First-principles data

Task: estimate the B3LYP result for monoclinic BaGa2Ge2O8 (P2_1/c, no. 14).
Answer: unit-cell parameter a 8.878 angstrom, lattice parameter b 10.056 angstrom, unit cell dimension c 9.520 angstrom and β angle 90.38 °

Task: estimate the r2SCAN result for Y3Ni3Ga (Cmcm).
Answer: Y 4d partial density of states at the Fermi level per eV per Y atom 0.65, Ni 3d partial density of states at the Fermi level per eV per Ni atom 0.54, Ga 4s partial density of states at the Fermi level per eV per Ga atom 0.017 and Ga 4p partial density of states at the Fermi level per eV per Ga atom 0.82

Q: What does HSE06 give for tetragonal iron palladium (I4_1/amd, no. 141) ((001) biaxial strain, ε∥ = +1%, ε⊥ = 0)?
A: The DOS near EF (about ±0.2 eV) is 0.621 states/eV per atom, the spin polarization near the Fermi level is -62.63 %, the maximum spin magnetic moment on a single atom is 3.530 Bohr magnetons, the ΔE vs. the undeformed cell is 2.626 meV atom⁻¹ and the average in-plane stress (tensile positive) is 3.123 GPa.
Measurements on unstrained FePd (CuAu type, P4/mmm) find an ordered moment of 2.9 μB (for Fe, ordered state).

Q: What does r2SCAN give for tetragonal TiPd8 (I4/mmm, no. 139)?
A: The reflectance at 450 nm is 68 %, the reflectance at 550 nm is 65 %, the reflectance at 633 nm is 65 % and the reflectance at 650 nm is 66 %.

Task: estimate the HSE12s result for tetragonal ZrNb4Mn5 (P4/mmm, no. 123).
Answer: calculated band gap 0.00 eV

Q: What does r2SCAN give for monoclinic Ca2ScSbO6 (C2/m, no. 12)?
A: The ΔHf is -2.94 eV/atom.

Q: What does r2SCAN give for hexagonal Er3NiAl3Ge2 (P-62m, no. 189)?
A: The L* (CIELAB colour) is 75, the a* is 2, the CIELAB b* is -3 and the metric chroma C*ab is 3.

Task: estimate the r2SCAN result for Ba4AgAu (P4/mmm).
Answer: wavelength of the dip in reflectivity 450 nm and dip reflectivity R_dip 13 %

Q: What does r2SCAN give for monoclinic Hf5O2 (C2/c, no. 15)?
A: The ΔHf is -1.64 eV/atom.

Q: What does optB88-vdW give for orthorhombic ordered Ta2.5Nb2.5Mn (Pmm2, no. 25) (Pmm2 configuration, 41% heteroatomic pairs)?
A: The DOS near EF (about ±0.4 eV) is 1.029 states/eV per atom.

Q: What does r2SCAN give for VPd5S (P4/mmm)?
A: The volume is 15.2 Å³/atom.

Q: What does HSE06 with spin–orbit coupling give for valence-band holes in tetragonal Cu2InBSe4 (I-4, no. 82)?
A: The maximum S²σ/τ at 300 K for abs(S) ≥ 100 μV/K is 11 ×10¹⁰ W/(m K² s).

Q: What does r²SCAN+U+rVV10 give for monoclinic Sn2VF8 (C2/m, no. 12)?
A: The conduction-band effective mass is 40.00 m₀.

Q: What does the study of a defect in HSE06 (with r²SCAN's lattice and size correction) give for Sn on In's site in InSbSe3 (Pnma)?
A: The HSE06 defect acceptor level above the VBM is 1.38 eV, the depth of the deepest CTL from the closest band edge (HSE06 hybrid functional) is 0.39 eV and the HSE06 depth of the Sn donor level below the CBM is 0.39 eV.

Q: What does r²SCAN+U give for monoclinic NpPuO5 (C2/c, no. 15)?
A: The site-projected magnetic moment of Np is 1.60 Bohr magnetons and the site-projected magnetic moment of Pu is 2.75 Bohr magnetons.

Task: estimate the PBEsol with spin–orbit coupling result for cubic CuAu3 (Pm-3m, no. 221).
Answer: resistivity ρ at 300 K 6.0 μΩ cm
As measured, CuAu3 (Pm-3m) has a resistivity of 3.7 μΩ cm (ordered L1_2, 298 K, phonon part only, residual resistivity subtracted).

Task: estimate the PBEsol result for WRuSiGe3 (Amm2).
Answer: volume 14.5 Å³/atom

Task: estimate the r²SCAN with HSE06's shift result for amorphous Hf0.41Al0.31Sr0.28Ox (remark: a learned potential made the glass).
Answer: calculated optical gap E_opt from Tauc extrapolation 5.507 eV and refractive index n at λ = 633 nm 1.861

Task: estimate the r2SCAN result for monoclinic Ca4Pd4Si3 (C2/c, no. 15).
Answer: ΔHf -0.84 eV/atom

Q: What does PBEsol give for cubic PaRe2Ge (Fm-3m, no. 225)?
A: The calculated band gap is 0.00 eV.

Q: What does r²SCAN0 give for strontiofluorite (strontium fluoride)?
A: The calculated band gap is 10.22 eV.

Task: estimate the r2SCAN result for orthorhombic Th2PdSi3 (Fmmm, no. 69).
Answer: magnetic moment 0.00 μB per atom

Task: estimate the r²SCAN+U result for monoclinic La3AgMn4O12 (P2, no. 3).
Answer: calculated band gap 0.00 eV

Q: What does r2SCAN give for orthorhombic Sc5NiTe2 (Pbam, no. 55)?
A: The density of states at the Fermi energy including spin-orbit interaction is 0.83 per eV per atom.

Task: estimate the r²SCAN+rVV10 result for monoclinic potassium hexaiodorhenate (P2_1/c, no. 14).
Answer: magnetic moment 0.00 μB per atom

Q: What does HSE06 with spin–orbit coupling give for electrons as charge carriers in orthorhombic LaY2TaO7 (Cmcm, no. 63)?
A: The Seebeck coefficient (1e+18 cm⁻³ doping, 600 K) is -697 μV K⁻¹, the Seebeck coefficient (1e+19 cm⁻³ doping, 600 K) is -499 μV K⁻¹, the Seebeck coefficient (1e+20 cm⁻³ doping, 600 K) is -303 μV K⁻¹ and the Seebeck coefficient (1e+21 cm⁻³ doping, 600 K) is -118 μV K⁻¹.

Task: estimate the PBE0-1/3 result for tetragonal ordered Mg0.75Cd0.25Te (P-4m2, no. 115).
Answer: min. optical phonon freq. at Γ (imag. as negative) 39.14 cm⁻¹

Q: What does r2SCAN give for orthorhombic zirconium tungstate (Pmn2_1, no. 31)?
A: The electron effective mass along [100] is 0.65 m₀, the me* along c is 0.88 m₀ and the electron effective mass along the b axis is 1.4 m₀.

Q: What does r2SCAN give for cubic Cu3CoSe4 (P-43m, no. 215)?
A: The shear modulus μ is 19.4 GPa, the Young's modulus (Y) is 49.5 GPa, the Poisson's ratio is 0.28, the density is 5.72 g/cm^3, the hydrostatic bulk modulus is 37.3 GPa and the universal anisotropy index A^U is 0.00.

Q: What does r²SCAN+U give for orthorhombic Mg3FeSi2O8 (Pmc2_1, no. 26) (600 K)?
A: The 100 × F_cubic/F_harmonic at classical thermal displacements is 20, the percent of heat-carrying phonon scattering due to four-phonon processes is 10 and the coherences' conductivity κC as a percentage of total lattice thermal conductivity is 20.

Q: What does PBEsol give for In6AlP6Sb (R3m)?
A: The ΔHf is -0.20 eV/atom.

Task: estimate the HSE06 result for monoclinic La2AlCrO6 (C2/m, no. 12).
Answer: calculated smallest direct band-gap energy Eg,dir 4.77 eV